When CoPdP2O7 (space group C2, #5) is calculated with r²SCAN+U, the average Bader charge of Co is 1.52 e, the average Bader charge of Pd is 1.06 e, the average Bader charge of P is 3.89 e and the average Bader charge of O is -1.48 e.
We ran DFT (r2SCAN) on a (211)-oriented NaLi3GeO4 surface (space group I4/m, #87) and found that its γ_surf is 0.91 J/m2.
We ran DFT-PBEsol on BaSrZnO2Br2 (space group Cm) and found that its electron effective mass m* is 0.36 m_0.
When BaLaAg2 (space group Pmn21, #31) is calculated with DFT (r2SCAN), the Ba 5p electron count per atom (filled states) is 6.0, the occupied Ba 5p band center relative to the Fermi level is -14.26 eV, the La 5d electron count per atom (filled states) is 2.4, the occupied La 5d band center relative to the Fermi level is -1.57 eV, the La 4f electron count per atom (filled states) is 0.1 and the occupied La 4f band center relative to the Fermi level is -1.94 eV.